crystal & space group & theory & remark & result \\
\hline
AuAsO₄ & #82 & DFT (LDA) & - & conventional cell volume 156.4 Å³; number of atoms in the cell 12 \\
Zr₃Mo₂N₅ & #166 & SCAN & - & conventional cell volume (hexagonal axes, 30 atoms) 335.8 Å³; volume per atom 11.19 Å³ \\
ZrSiO₄ & #216 & DFT-PBE & - & conventional cell volume 569.9 Å³; number of formula units Z 4 \\
La₂IrCuSb₄ & #115 & PET-OMat-S (machine-learned potential) & - & conventional cell volume (Z = 1) 203.4 Å³; volume per atom 25.43 Å³ \\
L12 VCo₃ & - & DFT-PBE & - & conventional cell volume (Z = 1) 43.32 Å³ \\
chalcopyrite CuBS₂ & - & DFT-r2SCAN & - & conventional cell volume 225.4 Å³; number of formula units Z 4 \\
CsBi₂ & #227 & DFT (LDA) & - & conventional cell volume 862.6 Å³; number of atoms in the cell 24 \\
Ti₅Mn₄Fe & #123 & PET-OMat-S (machine-learned potential) & - & conventional cell volume (Z = 1) 132.4 Å³ \\
BiAlSeCl₄ & #82 & r2SCAN+rVV10 & - & conventional cell volume (56 atoms) 1587 Å³; volume per atom 28.34 Å³ \\
InAl₂Sb₃ & #156 & PET-OMat-S (machine-learned potential) & - & conventional cell volume 193.4 Å³; number of atoms in the cell 6 \\
ZrAl₂ & #191 & DFT-PBE & - & conventional cell volume (Z = 1) 54.40 Å³ \\
SnV2O7 & Pa-3 & DFT-r2SCAN & - & conventional cell volume 674.8 Å³; number of formula units Z 4; volume per atom 16.87 Å³ \\
NbTaCSi & #160 & DFT-PBEsol & - & conventional cell volume (hexagonal axes, 12 atoms) 166.7 Å³ \\
BaPbBiSbO6 & Pmn21 & DFT-r2SCAN & - & conventional cell volume (20 atoms) 320.8 Å³ \\
Cs₂CaClI₃ & #71 & DFT-PBEsol & - & conventional cell volume 623.0 Å³; number of atoms in the cell 14 \\
WB₆O₁₂ & #148 & DFT-r2SCAN & - & conventional cell volume (hexagonal axes, 57 atoms) 605.9 Å³; volume per atom 10.63 Å³ \\
Y2B & R-3m & DFT-r2SCAN & - & conventional cell volume (hexagonal axes) 239.6 Å³; number of formula units Z 3 \\
half-Heusler ScAuSn & - & DFT-r2SCAN & - & conventional cell volume (12 atoms) 270.1 Å³; volume per atom 22.51 Å³ \\
Na₂ThP₂ & #166 & DFT-r2SCAN & - & conventional cell volume (hexagonal axes, Z = 3) 379.2 Å³ \\
MnFeGe4 & I422 & MACE-MPA-0 (machine-learned potential) & - & conventional cell volume 180.4 Å³; number of atoms in the cell 12 \\
KSnGaF₆ & #149 & DFT-PBEsol & - & conventional cell volume 142.3 Å³; number of formula units Z 1; volume per atom 15.81 Å³ \\
SmMgPt & #189 & DFT-PBE & - & conventional cell volume (Z = 3) 200.8 Å³ \\
LaFBr₂ & #194 & PBEsol+D3(BJ) & doubtful: it relaxed to a cell whose proportions differ from the given one's by over 8% & conventional cell volume 194.7 Å³; number of formula units Z 2; volume per atom 24.33 Å³ \\
Cu7Ag & Fm-3m & DFT-PBEsol & - & conventional cell volume (32 atoms) 386.0 Å³ \\
Li₂LaBiSe₄ & #10 & DFT-HSE06 & - & conventional cell volume (8 atoms) 199.0 Å³ \\
IrO₂ & #136 & r2SCAN+D3(BJ) & - & conventional cell volume (Z = 2) 63.28 Å³ \\
TiO₃ & #63 & GFN1-xTB (tight binding) & - & conventional cell volume 147.4 Å³; number of atoms in the cell 16; volume per atom 9.212 Å³ \\
InAl2P2Bi & Cm & DFT-PBEsol & - & conventional cell volume (12 atoms) 303.2 Å³; volume per atom 25.27 Å³ \\
AgNiF₃ & #62 & DFT-r2SCAN & - & conventional cell volume (20 atoms) 240.6 Å³ \\
ZnSnAs₂ & #160 & HSE12s & - & conventional cell volume (hexagonal axes) 306.5 Å³; number of atoms in the cell 12 \\
CaAlTaO₅ & #15 & DFT-r2SCAN & - & conventional cell volume 402.9 Å³; number of atoms in the cell 32 \\
rock-salt SnSe & - & BEEF-vdW & - & conventional cell volume (8 atoms) 229.7 Å³ \\